HSE06 + SOC run on BeMgTe2 (Pmn2_1), mobile electrons finished: thermopower S with 1e+18 carriers/cm³ at 600 K = -500 uV/K, thermopower S with 1e+19 carriers/cm³ at 600 K = -308 uV/K, thermopower S with 1e+20 carriers/cm³ at 600 K = -155 uV/K, thermopower S with 1e+21 carriers/cm³ at 600 K = -56 uV/K